DFT results

FeB-type thorium monosilicide by r2SCAN meta-GGA -> resistivity at 300 K (a) 79 μΩ cm, resistivity at 300 K (b) 64 μΩ cm, resistivity at 300 K (c) 49 μΩ cm